VSnSe3Te (Pm), lattice fixed to that of VPtSe3Te by PBEsol+DMFT => largest lasting magnetic moment of any d shell in the paramagnetic regime 1.498 μ_B, largest instantaneous d-electron local moment 2.240 μ_B, quasiparticle mass enhancement 2.326
CsAuTe (Pmma), 300 K by r2SCAN+rVV10 => median free path of the heat carriers 6.0 nm, median vg (heat carriers) 1.0 km/s, thermal-conductivity-weighted median phonon lifetime 5.6 ps
Ba3Yb2O5Te (P4/mmm) by r2SCAN => largest sphere-integrated spin magnetisation 0.91 μ_B
C16H10N2OS (P-1) by r2SCAN+rVV10 => B/G 3.06, longitudinal sound velocity vL 3.53 km/s, transverse elastic wave velocity vt 1.68 km/s, Debye sound velocity vD 1.89 km/s, Debye characteristic temperature 257 K, amorphous limit of the lattice thermal conductivity 0.80 W/m·K